DFT results

Task: estimate the r²SCAN + spin-orbit coupling result for MnGaSe3 (space group Cmc21).
Answer: magneto-crystalline anisotropy energy density K<sub>MCA</sub> 0.34 MJ/m³, magnetocrystalline energy 0.25 meV per magnetic atom, anisotropy field 2.1 T, magnetic hardness parameter κ 1.61, theoretical limit of the magnetic energy product (BH)_max 33 kJ/m³ and spin contribution to the magnetization 0.41 T

Q: What does r²SCAN+U give for Ba2Ni2ClF7 (space group P21/m) (at 300 K)?
A: The lattice thermal conductivity is 1.7 W/m-K, the phonon thermal conductivity of the isotopically pure crystal is 1.7 W/m-K, the κ<sub>L</sub> at 100 nm grain size is 1.4 W/m-K, the thermal diffusivity of the lattice is 0.70 mm²/s, the heat capacity at constant volume (C<sub>v</sub>) is 2.38 MJ/(m³ K) and the mode-heat-capacity-weighted average anharmonic linewidth as a percentage of frequency is 4.8.

Task: estimate the PBE0 result for the chlorine-silicon pair (ClO–SiZr) in monoclinic ZrO<sub>2</sub> (remark: the host may rearrange around Cl_O–Si_Zr(+3)).
Answer: pairing energy (energy released on pairing) for Cl<sub>O</sub><sup>••</sup> + Si<sub>Zr</sub><sup>•</sup> -> (Cl<sub>O</sub>-Si<sub>Zr</sub>)<sup>•••</sup> 1.38 eV

Q: What does HSE12s give for CoMo<sub>3</sub> (space group Pm-3n)?
A: The magnetic moment per atom is 0.75 μB per atom.